Calculated properties

According to r2SCAN meta-GGA, Sn2Mg2SrBa in P-3m1 has an electric field gradient V_zz at Ba of -1.20 ×10²¹ V/m², an EFG asymmetry parameter η at the Ba site of 0.00, a Ba NQCC (absolute value) of 6.82 MHz, a maximum barium nuclear quadrupole resonance (NQR) frequency of 3.41 MHz, an electric field gradient V_zz at Sr of 0.65 ×10²¹ V/m² and an EFG asymmetry parameter η at the Sr site of 0.00. According to r2SCAN with HSE06 band edges, a V_Sn center in SnMg2S4 in Pnma (at the chemical potential limit most favorable to the defect) (remark: further charges may be stable) has a formation energy ΔE_f with the Fermi level at the center of the bandgap of 2.58 eV. According to r2SCAN meta-GGA, CaAu4Zn2Al in R-3m has a 5d orbital population per Au atom (occupied states) of 9.7, a gold 5d band centre (filled states only, Fermi level at zero) of -5.13 eV, a 3d orbital population per Zn atom (occupied states) of 10, a zinc 3d band centre (filled states only, Fermi level at zero) of -7.67 eV, a 3p orbital population per Al atom (occupied states) of 2.7 and an aluminum 3p band centre (filled states only, Fermi level at zero) of -4.65 eV. According to r2SCAN meta-GGA, Sn3Mg4Ba2Ge in P-4m2 has a real part ε_1 of the complex permittivity for 633 nm light of 11 and an Im(ε) at 633 nm of 12. According to r2SCAN+U, CaFe4P4O16 in P1 has a K_0 of 15 GPa. According to r2SCAN meta-GGA, rhombohedral LaOF has an energy separation ΔE to the next valence band of 0.61 eV. According to GGA-PBEsol, AlFrS2 in C2/c has a static dielectric constant of 7.9. At the GGA-PBEsol level, the (100) surface of Al8Mo2Nb in C2/m (9.1 Å thick film) shows an average DOS within approximately ±0.2 eV of the Fermi level of 0.555 states/eV per atom. According to r2SCAN meta-GGA, Mg2AsN3 in Cmc21 has a largest thickness-shear coupling k² of 17.2 %, a largest effective e_31 of a substrate-clamped film of 1.57 C/m2 and an energy harvesting figure of merit in the optimum orientation of 22.1 GPa. At the GGA-PBEsol level, a neutral V_S center in CuLaCaSSe2 in Cmcm (36-atom host supercell, chemical potentials taken from the elemental phases) shows a formation enthalpy of 4.24 eV. According to r2SCAN+DMFT at 600 K, NiSeO4 in Cmcm has a minimum of the magnetic-ion character at the VBM and at the CBM (DMFT, 0 if gapless or if the gap is set by a wide band) of 0.00 %. At the r2SCAN + SOC level, electrons in AgC6F5 in Cmcm shows a thermopower at 300 K for a doping level of 1e+18 cm⁻³ of -701 μV/K, a thermopower at 300 K for a doping level of 1e+19 cm⁻³ of -503 μV/K, a thermopower at 300 K for a doping level of 1e+20 cm⁻³ of -306 μV/K and a thermopower at 300 K for a doping level of 1e+21 cm⁻³ of -115 μV/K. At the r2SCAN meta-GGA level, Hf2CAs in P6_3/mmc shows a shear modulus of elasticity of 120 GPa, an E-modulus of 295 GPa, a Poisson ratio of 0.23, a mass density of 11.6 g/cc, a modulus of hydrostatic compression of 180 GPa and an elastic anisotropy (universal index) of 0.25. According to r2SCAN + SOC, ZrHf2N4 in Cmcm (remark: The undoped crystal's own electrons and holes change the coefficient by 10 μV/K or more up to 10¹⁸ per cm³ at 300 K, up to 10¹⁹ at 600 K and up to 10²⁰ at 900 K, and the second set's often at heavier doping and lower temperature too. Those values, of which some even have their sign reversed, hang on the gap, and on giving electrons and holes the same relaxation time. r2SCAN usually makes a gap too narrow. HSE06 gives these bands a gap of 0.72 eV) has a c-axis electrical conductivity per relaxation time σ/τ of the undoped material at 300 K of 0.024 ×10¹⁸ per Ω m s, a c-axis electrical conductivity per relaxation time σ/τ of the undoped material at 600 K of 0.72 ×10¹⁸ per Ω m s and a c-axis electrical conductivity per relaxation time σ/τ of the undoped material at 900 K of 2.7 ×10¹⁸ per Ω m s. At the r2SCAN meta-GGA level, a neutral C vacancy in Hf4GaC2Se in P-6m2 (32-atom cell) shows an average DOS within approximately ±0.4 eV of the Fermi level of 0.311 states/eV per atom. At the HSE06+D3 level, HfZrS3Se in Pm (+2% uniaxial strain along [001]) shows a minimum optical phonon frequency ω_min at the Γ point (imaginary modes negative) of 61.38 cm-1.